| formula | space group | method | result |
|---|---|---|---|
| Ag₃ClBr₂ | P3̄m1, no. 164 | r2SCAN | unit cell volume (Z = 1) 139.3 Å³; volume per atom 23.21 Å³ |
| Bi₂MgMnSe₄Br₂ | C2/m, no. 12 | r2SCAN+rVV10 | unit cell volume 518.0 Å³; number of atoms in the cell 20 |
| ScTiPd₂ | P4/mmm, no. 123 | r2SCAN | volume of the unit cell 67.60 Å³; number of atoms in the cell 4 |
| Ba₂Ag₄In₃Ga | P4̄m2, no. 115 | r2SCAN | cell volume (10 atoms) 262.3 Å³ |
| Pb₆GeSn₅ | P3m1, no. 156 | PET-MAD-S 1.6 (machine-learned potential) | conventional cell volume 448.3 Å³; number of atoms in the cell 12 |
| Cu3WO6 | Pa-3 | r2SCAN+U | cell volume V (80 atoms) 935.2 Å³ |
| CaLaYO₄ | Cmc2₁, no. 36 | r2SCAN | unit-cell volume 415.2 Å³; number of atoms in the cell 28; volume per atom 14.83 Å³ |
| Ti₂GeSi₃ | P4/mmm, no. 123 | BEEF-vdW | unit-cell volume 176.8 Å³; number of formula units Z 2; volume per atom 14.73 Å³ |
| SnZrBr₆ | C2/m, no. 12 | MACE-MPA-0+D3(BJ) (machine-learned potential) | unit cell volume (16 atoms) 534.1 Å³ |
| α-germanium selenide | - | r2SCAN+rVV10 | cell volume V (8 atoms) 187.6 Å³ |
| ScRh₂Al | Fm3̄m, no. 225 | r2SCAN | unit cell volume (Z = 4) 236.5 Å³ |
| Mn₃Pd | Pmm2, no. 25 | LDA | unit cell volume (Z = 1) 44.45 Å³ |